mBEEF gives LaCuO3 [R-3c] a unit cell volume (hexagonal axes, 30 atoms) of 347.6 Å³.